Computed values

cubic MoMnIrGe (F-43m, cubic) by r²SCAN -> Mo 4d PDOS per atom integrated over occupied states 5.6, E_F-referenced center of mass of the occupied Mo 4d partial DOS -2.71 eV, Mn 3d PDOS per atom integrated over occupied states 5.6, E_F-referenced center of mass of the occupied Mn 3d partial DOS -2.91 eV, Ir 5d PDOS per atom integrated over occupied states 8.1, E_F-referenced center of mass of the occupied Ir 5d partial DOS -3.62 eV
orthorhombic Pd3Ag5 (Cmmm, orthorhombic) by r²SCAN -> Pd 4d PDOS per atom integrated over occupied states 9.5, E_F-referenced center of mass of the occupied Pd 4d partial DOS -1.95 eV, Ag 4d PDOS per atom integrated over occupied states 9.9, E_F-referenced center of mass of the occupied Ag 4d partial DOS -4.42 eV
K4AuBr3 (Cmmm) by r²SCAN+rVV10 -> K 3p PDOS per atom integrated over occupied states 6.0, mean energy of the filled potassium 3p states measured from the valence band edge -12.46 eV, Au 5d PDOS per atom integrated over occupied states 9.9, mean energy of the filled gold 5d states measured from the valence band edge -1.09 eV, Br 4p PDOS per atom integrated over occupied states 5.8, mean energy of the filled bromine 4p states measured from the valence band edge -1.56 eV
orthorhombic Cs4AgBr3 (Cmmm, orthorhombic) by r²SCAN+rVV10 -> Cs 5p PDOS per atom integrated over occupied states 6.0, mean energy of the filled cesium 5p states measured from the valence band edge -8.65 eV, Ag 4d PDOS per atom integrated over occupied states 10, mean energy of the filled silver 4d states measured from the valence band edge -2.87 eV, Br 4p PDOS per atom integrated over occupied states 5.8, mean energy of the filled bromine 4p states measured from the valence band edge -2.64 eV
Ba2SrCo2O6 (R-3m) by r²SCAN+U -> Ba 5p PDOS per atom integrated over occupied states 5.9, mean energy of the filled barium 5p states measured from the valence band edge -11.67 eV, Co 3d PDOS per atom integrated over occupied states 6.9, mean energy of the filled cobalt 3d states measured from the valence band edge -4.53 eV, O 2p PDOS per atom integrated over occupied states 5.2, mean energy of the filled oxygen 2p states measured from the valence band edge -2.19 eV
BaPtO3 (C2/m) by r²SCAN -> Ba 5p PDOS per atom integrated over occupied states 5.9, mean energy of the filled barium 5p states measured from the valence band edge -11.55 eV, Pt 5d PDOS per atom integrated over occupied states 7.7, mean energy of the filled platinum 5d states measured from the valence band edge -3.98 eV, O 2p PDOS per atom integrated over occupied states 5.0, mean energy of the filled oxygen 2p states measured from the valence band edge -3.41 eV
tetragonal Cr2Pd9In (P4/mmm, tetragonal) by r²SCAN -> In 5p PDOS per atom integrated over occupied states 1.9, E_F-referenced center of mass of the occupied In 5p partial DOS -3.75 eV
monoclinic SrPt2InSn (P2_1/m, monoclinic) by r²SCAN -> Pt 5d PDOS per atom integrated over occupied states 9.2, E_F-referenced center of mass of the occupied Pt 5d partial DOS -3.25 eV, In 5s PDOS per atom integrated over occupied states 1.4, E_F-referenced center of mass of the occupied In 5s partial DOS -5.79 eV, In 5p PDOS per atom integrated over occupied states 2.2, E_F-referenced center of mass of the occupied In 5p partial DOS -2.98 eV